Crystal; Symmetry; Functional; Remark; Unit-cell volume (Z = 2) [Å³]; Volume per atom [Å³]
BiInAu; P63mc; SevenNet-0 (machine-learned potential); doubtful: it relaxed to a cell whose proportions differ from the given one's by over 8%; 164.3; 27.38